| Crystal | Symmetry | Case | Functional | Remark | Result | experiment |
|---|---|---|---|---|---|---|
| Ag2CdSnTe2Se2 | Fmm2 | electrons | HSE06+SOC | - | Seebeck coefficient at 600 K (doping 1e+18 per cm³) -256 μV/K; Seebeck coefficient at 600 K (doping 1e+19 per cm³) -122 μV/K; Seebeck coefficient at 600 K (doping 1e+20 per cm³) -74 μV/K | - |
| SrCu4Sn2 | I4/mcm | - | r2SCAN+SOC | The undoped crystal's own electrons and holes change the coefficient by 10 μV/K or more up to 10²¹ per cm³ at 300 K, up to 10²¹ at 600 K and up to 10²¹ at 900 K, and the second set's often at heavier doping and lower temperature too. Those values, of which some even have their sign reversed, hang on the overlap, and on giving electrons and holes the same relaxation time. r2SCAN can close a real gap | undoped Seebeck coefficient with scattering by density of states (300 K) -10 μV/K; undoped Seebeck coefficient with scattering by density of states (600 K) -15 μV/K; undoped Seebeck coefficient with scattering by density of states (900 K) -19 μV/K | - |
| orthorhombic NaBeB3O6 | Pna21, No. 33 | - | r2SCAN shifted to the HSE06 gap | - | refractive index at 589 nm (along a) 1.52; refractive index at 589 nm (along b) 1.58; refractive index at 589 nm (along c) 1.51 | - |
| monoclinic In-Sn-Bi compound In3SnBi | P21/m, No. 11 | - | r2SCAN+rVV10 | - | elastic constant (C11) 77.6 GPa; elastic constant (C12) 32.2 GPa; elastic constant (C13) 35.1 GPa; elastic constant (C22) 86.7 GPa; elastic constant (C23) 33.7 GPa; elastic constant (C33) 78.1 GPa | - |
| tetragonal strontium zirconium rhodium antimonide (Sr2ZrRh4Sb3) | P-4m2, No. 115 | - | r2SCAN meta-GGA | - | unscreened plasma energy of free electrons 2.47 eV; least unscreened plasma energy over polarisations 2.21 eV; lowest plasmon 13.97 eV; sunlight absorbed by an opaque piece 51 %; daylight through a 10 nm film 34 %; width of hyperbolic range 0.00 eV | - |
| beta-PbO2 | P42/mnm | - | HSE06 hybrid DFT | - | theoretical least direct gap 0.39 eV; density 9.55 g/cm³; energy above competing phases 6 meV/atom | density = 9.3 g/cm³ |
| tetragonal Sr2Mn3As2O2(100) slab | I4/mmm, No. 139 | 3.9 Å thick | PBEsol+DMFT | - | largest lasting moment of a d shell in the paramagnet 4.526 μB; largest instantaneous moment of a d shell 4.574 μB | - |
| monoclinic rubidium scandium telluride (RbSc5Te8) | C2/m, No. 12 | T/K = 600 | r2SCAN+rVV10 | - | median free path (heat carriers) 4.2 nm; median speed (heat carriers) 1.5 km/s; median lifetime (heat carriers) 3.0 ps | - |
| monoclinic MgSiO3 | C2/m, No. 12 | - | HSE06+BSE | - | binding energy of the lowest direct exciton 0.804 eV; energy of the lowest bright exciton 6.130 eV; refractive index at 589 nm with excitons 1.747 | MgSiO3 (clinoenstatite): refractive index = 1.654 (at 589 nm, single value for biaxial crystal) |
| Pt2AlSn | P21/m | - | r2SCAN meta-GGA | - | reflectance (450 nm) 48 %; reflectance (550 nm) 52 %; reflectance (633 nm) 56 %; reflectance (650 nm) 57 % | - |
| monoclinic Sc-Pd-Cu compound ScPd2Cu3 | C2/c, No. 15 | - | r2SCAN meta-GGA | - | mean Bader basin volume (Sc) 10.0 Å³; mean Bader basin volume (Pd) 18.1 Å³; mean Bader basin volume (Cu) 12.7 Å³ | - |
| orthorhombic tungsten oxide (WO3) | Pbcm, No. 57 | hole-type charge carriers | HSE06+SOC | - | highest power factor over relaxation time (300 K) 28 ×10¹⁰ W/(m K² s); highest power factor over relaxation time (600 K) 59 ×10¹⁰ W/(m K² s); highest power factor over relaxation time (900 K) 85 ×10¹⁰ W/(m K² s) | - |